CaAu3 (Pmmn, orthorhombic)
functional: r²SCAN
density of states at the Fermi level: 0.32 per eV per atom

NbRh6Ga5 (Immm, orthorhombic)
functional: r²SCAN
density of states at the Fermi level: 0.34 per eV per atom

CaMgSi2 (Pnma, orthorhombic)
functional: r²SCAN
density of states at the Fermi level: 0.19 per eV per atom

ScRh6Sn4 (P-6m2, hexagonal)
functional: r²SCAN
density of states at the Fermi level: 0.38 per eV per atom

SrAu4Sb (F-43m, cubic)
functional: r²SCAN
density of states at the Fermi level: 0.36 per eV per atom

Sr2Ni3IrSb4 (P-4m2)
functional: r²SCAN
density of states at the Fermi level: 0.66 per eV per atom

Y2Rh2Al (C2/c)
functional: r²SCAN
density of states at the Fermi level: 0.50 per eV per atom

UMo13P9 (P-6m2, hexagonal)
functional: r²SCAN
density of states at the Fermi level: 0.45 per eV per atom

Rh3BiH (Pm-3m, cubic)
functional: r²SCAN
density of states at the Fermi level: 0.61 per eV per atom

La2NiSi (R3m, rhombohedral)
functional: r²SCAN
density of states at the Fermi level: 0.34 per eV per atom

PdPt6Sb (P4/mmm, tetragonal)
functional: r²SCAN
density of states at the Fermi level: 1.15 per eV per atom

Sr2AuAl7 (P-4m2, tetragonal)
functional: r²SCAN
density of states at the Fermi level: 0.23 per eV per atom

Ca3La3Pd4 (Amm2, orthorhombic)
functional: r²SCAN
density of states at the Fermi level: 0.73 per eV per atom

Pd2AgAu (I4/mmm, tetragonal)
functional: r²SCAN
density of states at the Fermi level: 0.43 per eV per atom

Ca2AgIn5 (I4/mmm, tetragonal)
functional: r²SCAN
density of states at the Fermi level: 0.46 per eV per atom

CuTeSe3 (P-1, triclinic)
functional: r²SCAN+rVV10
density of states at the Fermi level: 0.36 per eV per atom